{"compound": "TbAl3B4O12", "space_group": "R32", "system": "temperature: 300, mass of: Al, mass: 69.7", "method": "Boltzmann equation in PET-OMat, on a structure that the potential relaxed and DFT didn't, with Al's mass set to 69.7", "mean lattice thermal conductivity at 300 K by the Boltzmann equation in a learned potential, with one element's mass changed [W/(m K)]": 7.49, "lattice thermal conductivity in its best direction at 300 K by the Boltzmann equation in a learned potential, with one element's mass changed [W/(m K)]": 8.43, "lattice thermal conductivity in its worst direction at 300 K by the Boltzmann equation in a learned potential, with one element's mass changed [W/(m K)]": 7.02, "ratio of the best direction's lattice thermal conductivity to the worst's at 300 K by the Boltzmann equation in a learned potential, with one element's mass changed": 1.20, "mean lattice thermal conductivity with one isotope of each element at 300 K by the Boltzmann equation in a learned potential, with one element's mass changed [W/(m K)]": 7.53, "mean width of the phonons, as a share of their frequency, at 300 K by the Boltzmann equation in a learned potential, with one element's mass changed [%]": 1.31}